[r2SCAN with spin–orbit coupling] hexagonal FeZn3 [P63/mmc, hexagonal]: magnetic anisotropy constant K = 0.24 MJ/m³, magnetocrystalline energy = 0.079 meV per magnetic atom, μ₀H_K = 2.5 T, hardness parameter κ = 2.30, theoretical (BH)_max = 11 kJ/m³, spin contribution to the magnetization = 0.24 T
[r2SCAN with spin–orbit coupling] tetragonal Hf2Fe2Ir2ZnAl [P-4m2, tetragonal]: magnetic anisotropy constant K = -2.84 MJ/m³, magnetocrystalline energy = -1.1 meV per magnetic atom
[r2SCAN with spin–orbit coupling] orthorhombic MgMn3Pd4 [Fmmm, orthorhombic]: magnetic anisotropy constant K = 0.086 MJ/m³, magnetocrystalline energy = 0.022 meV per magnetic atom
[r2SCAN with spin–orbit coupling] MnI2 [P-3m1]: magnetic anisotropy constant K = -0.17 MJ/m³, magnetocrystalline energy = -0.10 meV per magnetic atom
[r2SCAN with spin–orbit coupling] ScHfFeRu [P4mm]: magnetic anisotropy constant K = 0.60 MJ/m³, magnetocrystalline energy = 0.24 meV per magnetic atom
[r2SCAN with spin–orbit coupling] rhombohedral Mg2HfFe9 [R-3m, rhombohedral]: magnetic anisotropy constant K = -1.81 MJ/m³, magnetocrystalline energy = -0.21 meV per magnetic atom, spin contribution to the magnetization = 1.48 T
[r2SCAN with spin–orbit coupling] tetragonal Ni4PtCu4 [I4/mmm, tetragonal]: magnetic anisotropy constant K = 1.33 MJ/m³, magnetocrystalline energy = 0.21 meV per magnetic atom
[r2SCAN with spin–orbit coupling] cubic TiCoIrGa [F-43m, cubic]: magnetic anisotropy constant K = 0.15 MJ/m³, magnetocrystalline energy = 0.052 meV per magnetic atom
[r2SCAN with spin–orbit coupling] rhombohedral KLi6WO6 [R-3m, rhombohedral]: magnetic anisotropy constant K = -6.90 MJ/m³, magnetocrystalline energy = -6.0 meV per magnetic atom, spin contribution to the magnetization = 0.08 T
[r2SCAN with spin–orbit coupling] BiMgRuO6 [P-31c]: magnetic anisotropy constant K = 1.92 MJ/m³, magnetocrystalline energy = 1.3 meV per magnetic atom
[r2SCAN with spin–orbit coupling] tetragonal VIr3Ga2 [P4/mmm, tetragonal]: magnetic anisotropy constant K = 0.73 MJ/m³, magnetocrystalline energy = 0.38 meV per magnetic atom
[r2SCAN with spin–orbit coupling] monoclinic Fe2Ni5Pd5 [C2/m, monoclinic]: magnetic anisotropy constant K = 0.045 MJ/m³, magnetocrystalline energy = 0.0061 meV per magnetic atom, spin contribution to the magnetization = 0.90 T
[r2SCAN with spin–orbit coupling] monoclinic IrV2S4 [C2/m, monoclinic]: magnetic anisotropy constant K = 1.39 MJ/m³, magnetocrystalline energy = 0.49 meV per magnetic atom
[r2SCAN with spin–orbit coupling] CaRu2O6 [P-31m]: magnetic anisotropy constant K = 3.57 MJ/m³, magnetocrystalline energy = 1.3 meV per magnetic atom
[r2SCAN with spin–orbit coupling] hexagonal SnV3S6 [P63/mcm, hexagonal]: magnetic anisotropy constant K = -0.15 MJ/m³, magnetocrystalline energy = -0.062 meV per magnetic atom
[r2SCAN with spin–orbit coupling] orthorhombic CoIrGe [Pnma, orthorhombic]: magnetic anisotropy constant K = 1.96 MJ/m³, magnetocrystalline energy = 0.48 meV per magnetic atom, μ₀H_K = 11 T, hardness parameter κ = 3.55, theoretical (BH)_max = 39 kJ/m³, spin contribution to the magnetization = 0.44 T
[r2SCAN with spin–orbit coupling] tetragonal Cr3NiIr4 [I4/mmm, tetragonal]: magnetic anisotropy constant K = -8.68 MJ/m³, magnetocrystalline energy = -1.9 meV per magnetic atom
[r2SCAN with spin–orbit coupling] orthorhombic Fe3Pt5 [Ibam, orthorhombic]: magnetic anisotropy constant K = 3.94 MJ/m³, magnetocrystalline energy = 0.94 meV per magnetic atom, μ₀H_K = 8.3 T, hardness parameter κ = 1.86, theoretical (BH)_max = 284 kJ/m³, spin contribution to the magnetization = 1.19 T
[r2SCAN with spin–orbit coupling] Ni2RhPt9 [P4/mmm]: magnetic anisotropy constant K = -1.09 MJ/m³, magnetocrystalline energy = -0.39 meV per magnetic atom, spin contribution to the magnetization = 0.39 T
[r2SCAN with spin–orbit coupling] monoclinic SrMnZrN3 [P21/m, monoclinic]: magnetic anisotropy constant K = 0.69 MJ/m³, magnetocrystalline energy = 0.40 meV per magnetic atom
[r2SCAN with spin–orbit coupling] monoclinic CrF2 [P21/c, monoclinic]: magnetic anisotropy constant K = 0.89 MJ/m³, magnetocrystalline energy = 0.22 meV per magnetic atom, μ₀H_K = 1.9 T, hardness parameter κ = 0.89, theoretical (BH)_max = 282 kJ/m³, spin contribution to the magnetization = 1.19 T
[r2SCAN with spin–orbit coupling] tetragonal RbK2CoO4 [I-42m, tetragonal]: magnetic anisotropy constant K = 1.67 MJ/m³, magnetocrystalline energy = 1.5 meV per magnetic atom
[r2SCAN with spin–orbit coupling] tetragonal VPd2Pt [I4/mmm, tetragonal]: magnetic anisotropy constant K = 4.54 MJ/m³, magnetocrystalline energy = 1.7 meV per magnetic atom
[r2SCAN with spin–orbit coupling] CrSO4 [Cmcm]: magnetic anisotropy constant K = 0.26 MJ/m³, magnetocrystalline energy = 0.12 meV per magnetic atom